r²SCAN run on tetragonal La4MgZn5 [#123] finished: cell volume V (10 atoms) = 247.6 Å³, volume per atom = 24.76 Å³
r²SCAN run on monoclinic Sr2RhAg [#11] finished: cell volume V = 224.2 Å³, number of formula units Z = 2, volume per atom = 28.02 Å³
HSEsol run on Sc2Ti2O7 [C2/m] finished: cell volume V = 280.7 Å³, number of atoms in the cell = 22
PET-MAD-S 1.6 (machine-learned potential) run on monoclinic ZrTiGe2Si2 [#5] finished: cell volume V = 195.1 Å³, number of formula units Z = 2
SevenNet-l3i5 (machine-learned potential) run on orthorhombic Pd3Co3Si2 [#47] finished: cell volume V = 102.4 Å³, number of atoms in the cell = 8
r2SCAN+U run on Ti9O17 [P-1] finished: cell volume V (52 atoms) = 551.7 Å³
GGA-PBE run on α-tungsten monoboride finished: cell volume V (Z = 8) = 167.8 Å³
r²SCAN run on hexagonal MoN2 (molybdenum dinitride) [#194] finished: cell volume V (Z = 2) = 56.70 Å³
r²SCAN run on rhombohedral Ti5CN4 [#166] finished: cell volume V (hexagonal axes, 30 atoms) = 289.6 Å³, volume per atom = 9.653 Å³
r²SCAN run on tetragonal Y5Sc4In4 [#87] finished: cell volume V (Z = 2) = 713.4 Å³, volume per atom = 27.44 Å³
PBEsol+U run on tetragonal Ag2TiMoO6 [#123] finished: cell volume V = 117.5 Å³, number of formula units Z = 1
DFT-LDA run on t-tellurium finished: cell volume V = 96.34 Å³, number of atoms in the cell = 3
GGA-PBEsol run on trigonal Ge7Si5 [#156] finished: cell volume V = 260.6 Å³, number of formula units Z = 1
HSE run on orthorhombic PdCd3 [#69] finished: cell volume V = 301.5 Å³, number of atoms in the cell = 16, volume per atom = 18.84 Å³
r²SCAN run on tetragonal Sc2Nb3Si4 [#92] finished: cell volume V = 604.8 Å³, number of formula units Z = 4
GGA-PBEsol run on monoclinic Ge2SiN4 [#9] finished: cell volume V (28 atoms) = 299.7 Å³, volume per atom = 10.70 Å³
HSE run on triclinic Ag2Sn3SiAs6 [#1] finished: cell volume V (12 atoms) = 314.6 Å³
r²SCAN run on TaW2Co [Fm-3m] (remark: not the ground state) finished: cell volume V = 244.9 Å³, number of atoms in the cell = 16
PET-MAD-S 1.6+D3(BJ) (machine-learned potential) run on zinc-blende cadmium sulphide [#216] finished: cell volume V (Z = 4) = 199.9 Å³, volume per atom = 24.99 Å³
r²SCAN run on SrMgBeN2 [I4mm] finished: cell volume V = 146.2 Å³, number of formula units Z = 2, volume per atom = 14.62 Å³
LAK run on tetragonal BaSiN2 [#122] finished: cell volume V = 234.5 Å³, number of atoms in the cell = 16
SevenNet-l3i5 (machine-learned potential) run on cubic SrSnF6 [#225] finished: cell volume V (32 atoms) = 690.7 Å³
r2SCAN+rVV10 run on orthorhombic MgBe3Se4 [#31] finished: cell volume V (16 atoms) = 306.4 Å³
r²SCAN run on rhombohedral GaAlO3 [#148] finished: cell volume V (hexagonal axes, Z = 6) = 271.8 Å³